Computed values

- monoclinic Y-Rh-Ag compound Y3RhAg (space group C2/m, monoclinic): r2SCAN bare conduction-electron plasma energy E_p 2.52 eV, smallest principal Drude plasma energy ħω_p 2.29 eV, position of the lowest plasmon resonance 11.94 eV, plasmonic figure of merit −ε′/ε″ at 633 nm 0.25, absorptance averaged over the solar spectrum in the opaque limit 44 %, luminous transmittance of a 10 nm thick film 34 %
- tetragonal Zr-Ti-V compound ZrTiV4 (space group I-4m2, tetragonal): r2SCAN bare conduction-electron plasma energy E_p 2.65 eV, smallest principal Drude plasma energy ħω_p 2.54 eV, position of the lowest plasmon resonance 9.71 eV, absorptance averaged over the solar spectrum in the opaque limit 37 %, luminous transmittance of a 10 nm thick film 13 %, width of the hyperbolic frequency range 0.00 eV
- trigonal Sr-Rh-Pt compound Sr6RhPt (space group P-31c, trigonal): r2SCAN bare conduction-electron plasma energy E_p 2.01 eV, smallest principal Drude plasma energy ħω_p 1.91 eV, position of the lowest plasmon resonance 5.43 eV, plasmonic figure of merit −ε′/ε″ at 633 nm 0.63, absorptance averaged over the solar spectrum in the opaque limit 43 %, luminous transmittance of a 10 nm thick film 51 %
- hexagonal La-Sc-Mg compound La2ScMg6 (space group P6/mmm, hexagonal): r2SCAN bare conduction-electron plasma energy E_p 3.32 eV, smallest principal Drude plasma energy ħω_p 2.65 eV, position of the lowest plasmon resonance 11.35 eV, plasmonic figure of merit −ε′/ε″ at 633 nm 0.60, absorptance averaged over the solar spectrum in the opaque limit 33 %, luminous transmittance of a 10 nm thick film 26 %